{"formula": "pyrochlore Sc2Si2O7", "sg": "Fd-3m", "case": "Si on Sc's site, in the growth that favours it most", "xc": "r²SCAN with HSE06 band edges", "defect formation energy at the valence band maximum (q = +1) [eV]": -1.52, "defect formation energy at the valence band maximum (q = 0) [eV]": 2.78, "defect formation energy at the valence band maximum (q = -1) [eV]": 8.18}
{"formula": "RbTi2Br9", "sg": "P2/c, No. 13", "case": "strontium incorporated on the rubidium sublattice, in equilibrium with the host's decomposition products", "xc": "r²SCAN+rVV10 with HSE06 band edges", "remark": "further charges may be stable", "defect formation energy at the valence band maximum (q = +1) [eV]": -1.07, "defect formation energy at the valence band maximum (q = 0) [eV]": 0.77}
{"formula": "aluminium tantalate", "sg": "Pbcn, No. 60", "case": "interstitial tantalum, under the most favorable growth conditions for the defect", "xc": "r²SCAN with HSE06 band edges", "remark": "further charges may be stable", "defect formation energy at the valence band maximum (q = +2) [eV]": -3.37, "defect formation energy at the valence band maximum (q = +1) [eV]": 0.35, "defect formation energy at the valence band maximum (q = 0) [eV]": 4.34}
{"formula": "scandium selenite", "sg": "P63/m, No. 176", "case": "magnesium incorporated on the scandium sublattice, under the most favorable growth conditions for the defect", "xc": "r²SCAN with HSE06 band edges", "remark": "further charges may be stable", "defect formation energy at the valence band maximum (q = 0) [eV]": 1.36, "defect formation energy at the valence band maximum (q = -1) [eV]": 2.92}